* monolayer PdSe2 on W(110): r2SCAN+rVV10 with HSE06 band edges (remark: the sheet didn't stay whole; this method failed a lab check: a barrier's change between two contacts, against spectra) ΦBn 1.171 eV, ΦBp 1.074 eV